Computed values

[r²SCAN, initial state alone] orthorhombic PdPtSi2 [Pmn2_1], element: Pt: mean initial-state estimate of the Pt 4f7/2 binding energy = 72.27 eV, range of the initial-state estimates of Pt 4f7/2 over the sites = 0.00 eV